First-principles data

Crystal, Space group, Theory, Cell volume V [Å³], Number of formula units Z
Zn2Pb2AsP2Sb, C2, HSE06, 428.1, 2